Computed values

r²SCAN run on Ga4Cu2Sr3 (C2/m) finished: C11 = 69.4 GPa, C12 = 33.5 GPa, C13 = 31.3 GPa, C22 = 89.4 GPa, C23 = 36.3 GPa, C33 = 70.0 GPa
r²SCAN run on SnZn5Pr2 (Cmcm) finished: C44 = 34.6 GPa, C55 = 58.9 GPa, C66 = 44.5 GPa
r2SCAN+rVV10 run on V2SeS3 (C2/m) finished: C44 = 34.8 GPa, C55 = 26.9 GPa, C66 = 24.9 GPa, C15 = -9.5 GPa, C25 = -12.5 GPa, C35 = -20.9 GPa
r²SCAN run on RuWSc2C3 (Cm) finished: C11 = 298 GPa, C12 = 104 GPa, C13 = 152 GPa, C22 = 325 GPa, C23 = 86.4 GPa, C33 = 402 GPa
r²SCAN run on RuZrCa2O6 (P21/c) finished: C46 = -2.0 GPa
r²SCAN run on HgZr3 (Pm-3n) finished: C11 = 221 GPa, C12 = 54.6 GPa, C44 = 52.8 GPa
r²SCAN run on Pt3Pd4 (C2/m) finished: C44 = 20.9 GPa, C55 = 60.2 GPa, C66 = 25.3 GPa, C15 = 1.8 GPa, C25 = -13.9 GPa, C35 = 2.0 GPa
r2SCAN+rVV10 run on HgAg2SiTeS3 (Cm) finished: C44 = 21.8 GPa, C55 = 16.3 GPa, C66 = 9.2 GPa, C15 = 0.5 GPa, C25 = 1.6 GPa, C35 = 0.8 GPa
r2SCAN+U run on InMn2O5 (Cmcm) finished: C44 = 88.0 GPa, C55 = 60.7 GPa, C66 = 34.5 GPa
r²SCAN run on EuMgH4 (Cmc21) finished: C11 = 103 GPa, C12 = 16.6 GPa, C13 = 43.9 GPa, C22 = 68.5 GPa, C23 = 23.2 GPa, C33 = 59.0 GPa
r²SCAN run on Mn5Cr4 (I4/mmm) (remark: elastically unstable) finished: C11 = 88.4 GPa, C12 = 116 GPa, C13 = 45.4 GPa, C33 = 194 GPa, C44 = 85.5 GPa, C66 = 92.5 GPa
r²SCAN run on AuScY (Pnma) finished: C44 = 49.2 GPa, C55 = 12.5 GPa, C66 = 39.5 GPa
r2SCAN+U+rVV10 run on Ti2KCl6 (C2/m) finished: C11 = 47.4 GPa, C12 = 18.9 GPa, C13 = 16.3 GPa, C22 = 49.4 GPa, C23 = 16.1 GPa, C33 = 23.3 GPa
r²SCAN run on RhMgCuO4 (Imma) finished: C44 = 78.4 GPa, C55 = 77.0 GPa, C66 = 38.0 GPa
r2SCAN+rVV10 run on Rh2Ba2Sb (C2/c) finished: C46 = 3.9 GPa
r²SCAN run on SnZn12 (I4/mmm) finished: C11 = 141 GPa, C12 = 47.0 GPa, C13 = 60.6 GPa, C33 = 105 GPa, C44 = 29.2 GPa, C66 = 32.1 GPa
r²SCAN run on GaNi4Ti (C2/m) finished: C44 = 98.5 GPa, C55 = 63.0 GPa, C66 = 109 GPa, C15 = 21.0 GPa, C25 = 11.4 GPa, C35 = -33.3 GPa
r2SCAN+U run on BiNi4O8 (R-3) finished: C15 = -2.8 GPa
r2SCAN+rVV10 and r2SCAN run on Mg3Te2Se (Cc) finished: C11 = 66.2 GPa, C12 = 32.8 GPa, C13 = 28.2 GPa, C22 = 66.0 GPa, C23 = 28.5 GPa, C33 = 70.0 GPa
r2SCAN+rVV10 run on VIrSe4 (Cm) finished: C11 = 39.3 GPa, C12 = 26.8 GPa, C13 = 33.1 GPa, C22 = 152 GPa, C23 = 38.8 GPa, C33 = 136 GPa
r²SCAN run on PtMgGe (F-43m) finished: C11 = 146 GPa, C12 = 91.8 GPa, C44 = 33.3 GPa
r²SCAN run on HfCaSi2O7 (C2) finished: C44 = 79.1 GPa, C55 = 100 GPa, C66 = 60.1 GPa, C15 = -18.3 GPa, C25 = 43.9 GPa, C35 = 23.6 GPa
r2SCAN+rVV10 run on Ta2K4S11 (P-1) finished: C44 = 9.1 GPa, C55 = 6.7 GPa, C66 = 6.4 GPa, C14 = -2.5 GPa, C15 = -1.4 GPa, C16 = -1.2 GPa
r²SCAN run on La2SnO2S3 (Pnma) finished: C44 = 32.9 GPa, C55 = 34.6 GPa, C66 = 37.7 GPa
r²SCAN run on AlZn (Cm) finished: C46 = -8.2 GPa
r2SCAN+U run on V2MgO4 (I41/a) finished: C11 = 270 GPa, C12 = 114 GPa, C13 = 144 GPa, C33 = 244 GPa, C44 = 93.3 GPa, C66 = 53.7 GPa
r²SCAN run on Co6Mn5Sb (Immm) finished: C44 = 144 GPa, C55 = 78.0 GPa, C66 = 150 GPa
r²SCAN run on SnCdCu2Se2S2 (C2) finished: C46 = -1.2 GPa
r2SCAN+rVV10 run on VMn3Te8 (R-3m) finished: C11 = 66.2 GPa, C12 = 21.7 GPa, C13 = 18.6 GPa, C33 = 42.4 GPa, C44 = 7.9 GPa, C14 = -1.0 GPa
r²SCAN run on bismuth tantalate (BiTaO4) (Cm) finished: C44 = 31.1 GPa, C55 = 30.6 GPa, C66 = 41.0 GPa, C15 = -14.5 GPa, C25 = 14.3 GPa, C35 = -5.3 GPa
r2SCAN+U run on Cr4CoMgO8 (F-43m) finished: C11 = 265 GPa, C12 = 156 GPa, C44 = 96.0 GPa
r2SCAN+rVV10 run on Ba2BiAs (Cmcm) finished: C11 = 62.1 GPa, C12 = 19.1 GPa, C13 = 21.2 GPa, C22 = 49.0 GPa, C23 = 17.9 GPa, C33 = 65.5 GPa